First-principles data

We ran SevenNet-0 (machine-learned potential) on orthorhombic Hf2TaNb2N5 (space group Imm2) and found that its unit-cell volume (Z = 2) is 226.9 Å³. We ran AM05 on fcc Ca (space group Fm-3m) and found that its unit-cell volume is 165.3 Å³, its number of atoms in the cell is 4 and its volume per atom is 41.33 Å³. We ran rVV10 on monoclinic SnHfV2S8 (space group P2/m) and found that its unit-cell volume (Z = 1) is 247.6 Å³. We ran r2SCAN+rVV10 on CaAl2Si2-type BaCd2As2 (space group P-3m1) and found that its unit-cell volume (Z = 1) is 136.1 Å³. We ran DFT (r2SCAN) on La2Ni8B2H (space group Cmm2) and found that its unit-cell volume (26 atoms) is 314.6 Å³. When monoclinic KTl3V2Cl9 (space group C2/m) is calculated with r2SCAN+U+rVV10, the unit-cell volume (30 atoms) is 832.5 Å³. We ran r2SCAN+D3(BJ) on triclinic Cd5HgS6 (space group P1) and found that its unit-cell volume (12 atoms) is 253.4 Å³ and its volume per atom is 21.12 Å³. We ran SevenNet-l3i5 (machine-learned potential) on hexagonal PdSe (space group P63mc) (remark: doubtful: it relaxed to a cell whose proportions differ from the given one's by over 8%) and found that its unit-cell volume (Z = 2) is 92.04 Å³ and its volume per atom is 23.01 Å³.